First-principles data

At the r2SCAN+SOC level, tetragonal CoPt7 (I4/mmm) shows a density of states within about 0.2 eV of the Fermi energy of 1.011 states/eV per atom, a largest local spin magnetic moment μ_spin of 2.258 μ_B and a magnitude of the largest atomic orbital magnetic moment of 0.050 μ_B.

According to r2SCAN+rVV10, a LaB6(111) (Pm-3m)/InSe(0001) (P-6m2) junction has a shortest interatomic distance across the interface of 3.05 Å and an interface dipole of -0.45 eV.